{"formula": "BaPt4B4", "sg": "I4/m", "case": "(001) surface, 5.3 Å film", "xc": "HISS", "electronic DOS in a window of about ±0.2 eV centered on the Fermi energy [states/eV per atom]": 0.306}
{"formula": "tetragonal Ni₂MnAlC", "sg": "P4/mmm", "xc": "HSE06", "electronic DOS in a window of about ±0.2 eV centered on the Fermi energy [states/eV per atom]": 0.295, "spin polarization near the Fermi level [%]": -1.27, "maximum spin magnetic moment on a single atom [μB]": 3.218}